DFT results

compound  space group  case  method  remark  result
alpha-quartz SiO2  P3221  P on Si's site next to a vacancy of O  hybrid DFT (HSE06)  -  (0/+1) defect level above the top of the valence band 5.51 eV; donor ionization energy (0/+1) 2.27 eV
Cu2ZnSiTe2Se2  C2  -  r2SCAN + spin-orbit coupling  The undoped crystal's own electrons and holes change the coefficient by 10 μV/K or more up to 10¹⁸ per cm³ at 600 K and up to 10¹⁹ at 900 K, and the second set's often at heavier doping and lower temperature too. Those values, of which some even have their sign reversed, hang on the gap, and on giving electrons and holes the same relaxation time. r2SCAN usually makes a gap too narrow. HSE06 gives these bands a gap of 1.24 eV  undoped Seebeck coefficient at 600 K in the density-of-states scattering model -513 uV/K; undoped Seebeck coefficient at 900 K in the density-of-states scattering model -345 uV/K